{"formula": "Mg₂Cd₃Te₅", "sg": "R3m", "case": "+2.4% equibiaxial strain in (0001), other strain components zero", "xc": "LDA", "hole effective mass mh* harmonically averaged over directions [m_0]": 0.202}
{"formula": "ScAlTa2O8", "sg": "Cmmm", "xc": "r²SCAN", "hole effective mass mh* harmonically averaged over directions [m_0]": 1.949}
{"formula": "Na2SrS2", "sg": "P-3m1", "xc": "HSE06", "hole effective mass mh* harmonically averaged over directions [m_0]": 1.634}
{"formula": "PtSi₂O₄", "sg": "P2₁/c", "case": "uniaxially strained by -3% along [100]", "xc": "r2SCAN+rVV10", "remark": "doubtful", "hole effective mass mh* harmonically averaged over directions [m_0]": 0.921}
{"formula": "GaInS₂Te", "sg": "Cc", "xc": "r2SCAN+D3(BJ)", "hole effective mass mh* harmonically averaged over directions [m_0]": 0.744, "highest phonon frequency at q = 0 for the cell used in the calculation [cm⁻¹]": 385.8}
{"formula": "InHg₂LiSe₂S₂", "sg": "P4̄", "case": "(001) plane strained biaxially by +1%", "xc": "r²SCAN", "hole effective mass mh* harmonically averaged over directions [m_0]": 0.344, "E_strained − E_unstrained [meV per atom]": 0.639, "mean biaxial stress (tension positive) [GPa]": 0.429}
{"formula": "lead(II) sulfide", "sg": "Cmcm", "xc": "rVV10", "hole effective mass mh* harmonically averaged over directions [m_0]": 0.215, "measured": "PbS (Fm-3m): hole mass 0.1 m_e"}
{"formula": "Tl3GaO4Cl4", "sg": "Fmm2", "xc": "SCAN+rVV10", "hole effective mass mh* harmonically averaged over directions [m_0]": 1.818, "TlOCl–GaOCl mixing energy (Pmmn endmembers as reference) [meV per atom]": 24.97}
{"formula": "CdMgSeS", "sg": "P1", "xc": "WC", "remark": "doubtful", "hole effective mass mh* harmonically averaged over directions [m_0]": 0.496}
{"formula": "BiCsS₂", "sg": "R3m", "case": "using the RbBiS₂ cell parameters", "xc": "PBEsol", "hole effective mass mh* harmonically averaged over directions [m_0]": 1.105, "polycrystalline shear modulus in the Voigt-Reuss-Hill approximation [GPa]": 23.42, "E_VRH [GPa]": 61.20, "second-order elastic constant C11 [GPa]": 75.21, "second-order elastic constant C12 [GPa]": 37.10}
{"formula": "MgCa₃As₂N₆", "sg": "P1", "xc": "PBEsol", "remark": "doubtful", "hole effective mass mh* harmonically averaged over directions [m_0]": 3.233}
{"formula": "Ag₄TeSe", "sg": "P4mm", "xc": "SCAN+rVV10", "hole effective mass mh* harmonically averaged over directions [m_0]": 0.315}
{"formula": "Rb₆Cs₂TeSe₃", "sg": "Fmm2", "xc": "N12", "hole effective mass mh* harmonically averaged over directions [m_0]": 2.340, "polycrystalline shear modulus in the Voigt-Reuss-Hill approximation [GPa]": 5.63, "E_VRH [GPa]": 14.66, "highest phonon frequency at q = 0 for the cell used in the calculation [cm⁻¹]": 96.02, "CsRb₃Te₂–CsRb₃Se₂ mixing energy (P4̄m2 endmembers as reference) [meV per atom]": 4.876, "Poisson's ratio (Hill)": 0.303}
{"formula": "WMoO4", "sg": "Amm2", "xc": "TM", "hole effective mass mh* harmonically averaged over directions [m_0]": 0.480}
{"formula": "GaLuK₂O₄", "sg": "P2/m", "xc": "r²SCAN", "remark": "doubtful", "hole effective mass mh* harmonically averaged over directions [m_0]": 1.563}
{"formula": "MnMgF₆", "sg": "P312", "xc": "AM05", "remark": "doubtful", "hole effective mass mh* harmonically averaged over directions [m_0]": 5.210}